Calculated properties

* orthorhombic SrMgGa3 [Cmcm, #63]: r²SCAN λ at the reflectance dip 500 nm, R_min at the reflectivity dip 45 %
* orthorhombic La3O2N [Fddd, #70]: r²SCAN absorptive part of the interband relative permittivity at 3 eV 1.3, absorptive part of the interband relative permittivity at 5 eV 2.2
* Sn3Te2Se [Immm]: r2SCAN+rVV10 bulk modulus K 49 GPa
* Al17O21N3 [P1], C on N's site, site 1a at 0.48 0.24 0.51, in the growth that favours it most: r2SCAN with HSE06 band edges formation energy with the Fermi level at midgap 2.30 eV
* triclinic NiV2F12 [P-1, #2]: r2SCAN+U+rVV10 me* at 10° from [111] 20 m_0, effective electron mass at 11° to the a* axis 24 m_0, me* at 23° from [01−1] 36 m_0
* ScTaS4 [P2/m]: r2SCAN+rVV10 effective hole mass along the crystallographic c axis 0.27 m_0, mh* (∥ b) 1.3 m_0, effective hole mass parallel to a 1.8 m_0
* hexagonal Ti4SiC2Sb [P-6m2, #187], neutral carbon vacancy (VC), 32-atom host supercell: MS-B86bl electronic DOS in a window of about ±0.4 eV centered on the Fermi energy 0.556 states/eV per atom
* Sr2AcAlO5 [I4/mcm]: r²SCAN O 2p orbital occupancy per atom 5.1, barycentre of the filled part of the O 2p band referenced to the valence band edge Ev -1.92 eV
* rhombohedral ZnPdF6 [R-3, #148], palladium antisite on the zinc site (PdZn): r2SCAN with HSE06 band edges (remark: further charges may be stable) (2+/+) defect level above the top of the valence band 1.00 eV, (2+/+) defect level below the bottom of the conduction band 2.87 eV, (+/0) defect level above the top of the valence band 1.85 eV, (+/0) defect level below the bottom of the conduction band 2.02 eV
* orthorhombic Mg14NiCoO16 [Pmmm, #47]: r²SCAN site-averaged Ni spin moment (incl. induced contributions) 1.87 Bohr magnetons, site-averaged Co spin moment (incl. induced contributions) 2.89 Bohr magnetons
* monoclinic Cs3Ta2S11 [P21/c, #14]: r2SCAN+rVV10 E_form -1.05 eV per atom
* Ti2Mo5 [C2/m]: MACE-MPA-0 (machine-learned potential) average volume per atom 15.8 Å3/atom